SnIr<sub>4</sub>Sc<sub>3</sub> (R-3m, #166) by r2SCAN -> wavelength of the reflectance dip 390 nm, R<sub>min</sub> at the reflectivity dip 35 %
CaSr<sub>2</sub>SbO<sub>6</sub> (C2/m, #12) by r2SCAN -> D(E<sub>F</sub>) with spin-orbit interaction 0.65 per eV per atom